Simulation summary

BeCo2Hf (Fm-3m) by r2SCAN => volume of the unit cell (16 atoms) 193.4 Å³
Ga24In7N32Zr (P-43m) by r²SCANh => unit-cell volume (64 atoms) 789.1 Å³, volume per atom 12.33 Å³
CaPb4Te4Se (I4/m) by PET-OMat-S (machine-learned potential) => unit cell volume (Z = 2) 677.7 Å³, volume per atom 33.88 Å³
As4Cs2FeTc3 (P4/nmm) by r2SCAN => conventional cell volume (Z = 2) 479.2 Å³
Cs2F6RhTl (Fm-3m) by r²SCAN+rVV10 => cell volume V (Z = 4) 765.6 Å³
AsBInP (R3m) by PBEsol => unit cell volume (hexagonal axes, 12 atoms) 230.0 Å³, volume per atom 19.17 Å³
YSn2O3F (Imm2) by r²SCAN+rVV10 => volume of the unit cell 217.1 Å³, number of atoms in the cell 14
Cu2In2S5Zn (Cm) by r2SCAN => conventional cell volume 417.8 Å³, number of formula units Z 2
B2Lu2O4SSe (Cm) by r2SCAN => volume of the conventional unit cell 358.3 Å³, number of atoms in the cell 20
BaCuP (P63/mmc) by r2SCAN => unit cell volume (12 atoms) 279.4 Å³
Zr2TiGe2 (P4/mbm) by PET-MAD-S 1.6 (machine-learned potential) => volume of the conventional unit cell 185.1 Å³, number of atoms in the cell 10
CaMgGe (P4/nmm) by LDA => unit-cell volume 137.2 Å³, number of formula units Z 2
orthorhombic Cu2GeSe3 by PBEsol => unit-cell volume 253.9 Å³, number of atoms in the cell 12
Hg5Bi2 (R-3m) by r²SCAN+D4 => volume of the conventional unit cell (hexagonal axes, Z = 3) 559.9 Å³
Cl4MgMn2Te (P-3m1) by r²SCAN+U+rVV10 => cell volume V (8 atoms) 187.2 Å³, volume per atom 23.40 Å³
NiPtCu2 (I4/mmm) by r2SCAN => unit cell volume (Z = 2) 97.95 Å³
rock-salt InSb by r²SCAN+rVV10 => volume of the conventional unit cell (Z = 4) 221.8 Å³
La2CH2 (I-4m2) by PET-OMAD-S (machine-learned potential) => unit cell volume (Z = 2) 250.1 Å³
SSe2 (C2) by optPBE-vdW (remark: doubtful: it relaxed to a cell whose proportions differ from the given one's by over 8%) => cell volume (6 atoms) 164.5 Å³
Cr3Li2O8Os (R3m) by PBE+U => cell volume V (hexagonal axes) 458.6 Å³, number of formula units Z 3
ordered W0.5Mo0.5S2 (R3m) by GFN1-xTB (tight binding) (remark: doubtful: it relaxed to a cell whose proportions differ from the given one's by over 8%) => conventional cell volume (hexagonal axes) 308.7 Å³, number of atoms in the cell 18
antiperovskite CSc3Sn by PET-OMat-S (machine-learned potential) => cell volume 93.26 Å³, number of atoms in the cell 5
AgAlSiTe4 (I-4) by r2SCAN => conventional cell volume 436.0 Å³, number of formula units Z 2
Cl5GaH2 (P1) by r²SCAN+D3(BJ) => cell volume 182.2 Å³, number of atoms in the cell 8, volume per atom 22.77 Å³
BiGa3Ge2S8 (C222) by PBE => unit-cell volume (Z = 2) 579.3 Å³
TaBAsO (P4/nmm) by r2SCAN => volume of the conventional unit cell (Z = 2) 106.5 Å³
NaLaHfSnO6 (I-4) by PBEsol => volume of the unit cell (Z = 2) 259.4 Å³, volume per atom 12.97 Å³
CoRbSe3Ti (P21/m) by r2SCAN => unit cell volume (12 atoms) 295.0 Å³
In2SiGeO7 (Cm) by PBEsol => unit cell volume (Z = 2) 274.5 Å³
Al2Ir3Mn (P-3m1) by r2SCAN => volume of the unit cell 81.72 Å³, number of atoms in the cell 6, volume per atom 13.62 Å³
MoNbS8Ta2 (Pmmm) by PBE => unit cell volume (12 atoms) 240.2 Å³
As2CsOTi2 (P4/mmm) by r2SCAN => unit-cell volume 134.8 Å³, number of formula units Z 1